compound & space group & functional & S_vib at 50 K [J/(mol K)] & S_vib at 100 K [J/(mol K)] & S_vib at 200 K [J/(mol K)] & S_vib at 298 K [J/(mol K)] & S_vib at 600 K [J/(mol K)] & S_vib at 1000 K [J/(mol K)] \\
\hline
ScFeC2 & P4/nmm & r²SCAN & 2.0 & 11.6 & 40.8 & 67.2 & 125.2 & 173.2 \\